Simulation summary

r2SCAN+rVV10 run on Be3TeSe2 [Cc] finished: total spin moment = 0.00 μB/formula unit
r2SCAN+rVV10 run on KPdTlP2 [P21/m] finished: total spin moment = 0.00 μB/formula unit
GGA-PBE run on Sr3FeWO7 [I4mm] (remark: other calculations of this phase find no net moment) finished: total spin moment = 3.83 μB/formula unit
r²SCAN run on In3O4 [Fd-3m] finished: total spin moment = 0.00 μB/formula unit
HSE run on MnPtFe6 [P-6m2] (remark: another spin order may be lower) finished: total spin moment = 22.69 μB/formula unit
r²SCAN run on Ca3Ag6In5 [Immm] finished: total spin moment = 0.00 μB/formula unit
HSE run on GeO2 [I41/amd] finished: total spin moment = 0.00 μB/formula unit
r2SCAN+U+rVV10 run on MnSn3Br6Cl2 [C2/m] finished: total spin moment = 0.00 μB/formula unit
r²SCAN run on Ba2V2O5 [P4/mmm] finished: total spin moment = 0.00 μB/formula unit
r²SCAN run on TiRuBe2 [Fm-3m] finished: total spin moment = 0.00 μB/formula unit
r²SCAN run on Co3Pt4In [P4/mmm] finished: total spin moment = 7.22 μB/formula unit
r²SCAN run on KICl4 [P4/mcc] finished: total spin moment = 0.00 μB/formula unit
MGGAC run on Nb2Co [P-3m1] (remark: another spin order may be lower) finished: total spin moment = 1.37 μB/formula unit
r2SCAN+U run on cubic PbMnO3 finished: total spin moment = 3.01 μB/formula unit
r2SCAN+U run on CaMnO2 [C2/c] finished: total spin moment = 0.00 μB/formula unit
GGA-PBE run on YCoNi2 [R3m] finished: total spin moment = 0.27 μB/formula unit
GGA-PBEsol run on Co3InN [Pm-3m] finished: total spin moment = 2.60 μB/formula unit
r2SCAN+U run on MnInAsO6 [P312] finished: total spin moment = 0.00 μB/formula unit
r2SCAN+U run on IrV2O5 [Cc] finished: total spin moment = 3.00 μB/formula unit
r²SCAN run on FeCo5In2N2 [I4/mmm] finished: total spin moment = 7.57 μB/formula unit
HSE run on CuScTe2 [P3m1] finished: total spin moment = 0.00 μB/formula unit
r²SCAN run on SrNb [P4/nmm] finished: total spin moment = 0.00 μB/formula unit
vdW-DF run on CrNi3 [R-3m] (remark: doubtful; another spin order may be lower) finished: total spin moment = 0.77 μB/formula unit
r2SCAN+rVV10 run on MgCdSe2 [P-4m2] finished: total spin moment = 0.00 μB/formula unit